{"compound": "tetragonal AgGaSnTe4", "space_group": "I-4", "system": "electrons", "method": "HSE06 with spin–orbit coupling", "thermoelectric power (TEP) at 900 K with doping of 1e+18 per cubic centimetre [μV K⁻¹]": -561, "thermoelectric power (TEP) at 900 K with doping of 1e+19 per cubic centimetre [μV K⁻¹]": -382, "thermoelectric power (TEP) at 900 K with doping of 1e+20 per cubic centimetre [μV K⁻¹]": -213, "thermoelectric power (TEP) at 900 K with doping of 1e+21 per cubic centimetre [μV K⁻¹]": -98}
{"compound": "monoclinic PdV2O6", "space_group": "C2/c", "system": "electrons", "method": "r²SCAN with spin–orbit coupling", "remark": "The undoped crystal's own electrons and holes change the coefficient by 10 μV/K or more up to 10¹⁸ per cm³ at 600 K and up to 10¹⁹ at 900 K, and the second set's often at heavier doping and lower temperature too. Those values, of which some even have their sign reversed, hang on the gap, and on giving electrons and holes the same relaxation time. r2SCAN usually makes a gap too narrow. HSE06 gives these bands a gap of 1.99 eV", "thermoelectric power (TEP) at 900 K with doping of 1e+18 per cubic centimetre [μV K⁻¹]": 148, "thermoelectric power (TEP) at 900 K with doping of 1e+19 per cubic centimetre [μV K⁻¹]": -239, "thermoelectric power (TEP) at 900 K with doping of 1e+20 per cubic centimetre [μV K⁻¹]": -365, "thermoelectric power (TEP) at 900 K with doping of 1e+21 per cubic centimetre [μV K⁻¹]": -179}
{"compound": "monoclinic YIn3S6", "space_group": "P21/m", "system": "holes", "method": "r²SCAN with spin–orbit coupling", "thermoelectric power (TEP) at 900 K with doping of 1e+18 per cubic centimetre [μV K⁻¹]": 708, "thermoelectric power (TEP) at 900 K with doping of 1e+19 per cubic centimetre [μV K⁻¹]": 510, "thermoelectric power (TEP) at 900 K with doping of 1e+20 per cubic centimetre [μV K⁻¹]": 312, "thermoelectric power (TEP) at 900 K with doping of 1e+21 per cubic centimetre [μV K⁻¹]": 116}
{"compound": "triclinic SrAlSi5O2N7", "space_group": "P1", "system": "electrons", "method": "HSE06 with spin–orbit coupling", "thermoelectric power (TEP) at 900 K with doping of 1e+18 per cubic centimetre [μV K⁻¹]": -539, "thermoelectric power (TEP) at 900 K with doping of 1e+19 per cubic centimetre [μV K⁻¹]": -342, "thermoelectric power (TEP) at 900 K with doping of 1e+20 per cubic centimetre [μV K⁻¹]": -160}
{"compound": "cubic Pt3In7", "space_group": "Im-3m", "system": "electrons", "method": "HSE06 with spin–orbit coupling", "thermoelectric power (TEP) at 900 K with doping of 1e+18 per cubic centimetre [μV K⁻¹]": -3, "thermoelectric power (TEP) at 900 K with doping of 1e+19 per cubic centimetre [μV K⁻¹]": -3, "thermoelectric power (TEP) at 900 K with doping of 1e+20 per cubic centimetre [μV K⁻¹]": -2, "thermoelectric power (TEP) at 900 K with doping of 1e+21 per cubic centimetre [μV K⁻¹]": 2}
{"compound": "tetragonal Sr4PtTi3O12", "space_group": "P4/m", "system": "electrons", "method": "HSE06 with spin–orbit coupling", "thermoelectric power (TEP) at 900 K with doping of 1e+18 per cubic centimetre [μV K⁻¹]": -618, "thermoelectric power (TEP) at 900 K with doping of 1e+19 per cubic centimetre [μV K⁻¹]": -420, "thermoelectric power (TEP) at 900 K with doping of 1e+20 per cubic centimetre [μV K⁻¹]": -231, "thermoelectric power (TEP) at 900 K with doping of 1e+21 per cubic centimetre [μV K⁻¹]": -101}
{"compound": "orthorhombic Sr4GaTaO8", "space_group": "Cmmm", "system": "holes", "method": "r²SCAN with spin–orbit coupling", "thermoelectric power (TEP) at 900 K with doping of 1e+18 per cubic centimetre [μV K⁻¹]": 786, "thermoelectric power (TEP) at 900 K with doping of 1e+19 per cubic centimetre [μV K⁻¹]": 588, "thermoelectric power (TEP) at 900 K with doping of 1e+20 per cubic centimetre [μV K⁻¹]": 390, "thermoelectric power (TEP) at 900 K with doping of 1e+21 per cubic centimetre [μV K⁻¹]": 198}
{"compound": "monoclinic ordered CuAlTe1.5Se0.5", "space_group": "C2", "system": "holes", "method": "r²SCAN with spin–orbit coupling", "thermoelectric power (TEP) at 900 K with doping of 1e+18 per cubic centimetre [μV K⁻¹]": 666, "thermoelectric power (TEP) at 900 K with doping of 1e+19 per cubic centimetre [μV K⁻¹]": 469, "thermoelectric power (TEP) at 900 K with doping of 1e+20 per cubic centimetre [μV K⁻¹]": 282, "thermoelectric power (TEP) at 900 K with doping of 1e+21 per cubic centimetre [μV K⁻¹]": 136}